Simulation summary

With mBEEF, we obtain for PbBi2Te2Se2 [P2/m] (remark: doubtful: it includes the strain energy of another functional's geometry) an energy of mixing from PbBi2Te4 and PbBi2Se4 in the R-3m structure of 19.74 meV/atom.